Calculations on CaCo4P2 in P4_2/mnm with DFT-r2SCAN (remark: With all its spins parallel, the crystal lies 0.32 meV per spin above this order in r2SCAN, which is far less than in the model. So its spins don't follow the model, and none of these values can be relied on) yield an asymptotic Curie temperature of 103 K.
Calculations on Pa4VO10 in R-3m with DFT-r2SCAN yield a formation energy from the elements of -3.59 eV/atom.
With r²SCAN+rVV10, we obtain for Gd2PIBr in P3m1 a Gd–P nearest-neighbor distance of 2.80 Å, a Gd–Br nearest-neighbor distance of 2.97 Å and a Gd–I nearest-neighbor distance of 3.14 Å.
Calculations on CaAuP in P6_3/mmc with DFT-r2SCAN yield a Vzz at the Ca nucleus of -0.04 ×10²¹ V/m², a Vzz at the P nucleus of -5.92 ×10²¹ V/m² and a P-site field-gradient asymmetry parameter of 0.00.
Calculations on Ti2RuRh in P4/mmm with DFT-r2SCAN yield a K0 of 218 GPa.
Calculations on Y2BiSe(21-30) in P6_3/mmc with DFT-r2SCAN yield a γ_surf of 0.84 J m-2.
With DFT (LDA), we obtain for K2PbSnAs2 in P3m1 a harmonic mean of the directional hole effective masses of 0.289 m₀, a Voigt–Reuss–Hill shear modulus of 18.34 GPa, a Hill-averaged Young's modulus of 45.58 GPa, an elastic stiffness coefficient c11 of 60.71 GPa and an elastic stiffness coefficient c12 of 19.03 GPa.
Calculations on Ca4PdCu3 in Pmm2 with DFT-r2SCAN yield a stiffness matrix element C44 of 26.4 GPa, a stiffness matrix element C55 of 25.3 GPa and a stiffness matrix element C66 of 24.7 GPa.